{"compound": "Ir₂LaBaGe₆", "space_group": "Amm2", "method": "r2SCAN meta-GGA", "bulk modulus B0 [GPa]": 101}
{"compound": "Au₂Cr₂C", "space_group": "P3̄m1", "method": "r2SCAN meta-GGA", "bulk modulus B0 [GPa]": 143}
{"compound": "KSbTe₂", "space_group": "R3m", "method": "DFT (PBEsol)", "bulk modulus B0 [GPa]": 29}
{"compound": "Na₂GeS₃", "space_group": "P2₁/c", "method": "r2SCAN+rVV10", "bulk modulus B0 [GPa]": 23}
{"compound": "CaHf₄P₆O₂₄", "space_group": "R3̄", "method": "r2SCAN meta-GGA", "bulk modulus B0 [GPa]": 91}
{"compound": "Al₆Ga₅Ag", "space_group": "C2/m", "method": "r2SCAN meta-GGA", "bulk modulus B0 [GPa]": 77}
{"compound": "Hf₂O₉As₂", "space_group": "C2/m", "method": "r2SCAN meta-GGA", "bulk modulus B0 [GPa]": 82}
{"compound": "Ag₂PO₄", "space_group": "P1̄", "method": "r2SCAN meta-GGA", "bulk modulus B0 [GPa]": 63}